Calculated properties

| formula | symmetry | functional | remark | result |
|---|---|---|---|---|
| Sr3In2 | C2/c, #15 | r2SCAN | - | stiffness matrix element C11 45.4 GPa; stiffness matrix element C12 16.7 GPa; stiffness matrix element C13 18.1 GPa; stiffness matrix element C22 37.2 GPa; stiffness matrix element C23 17.3 GPa; stiffness matrix element C33 50.1 GPa |
| CaLaO2(O2) | Cm, #8 | r2SCAN | the magnetic order is undecided | max. atomic moment 0.33 μ_B; μ0M 0.13 T; energy change from FM to the most stable non-FM ordering 0.0 meV per magnetic atom |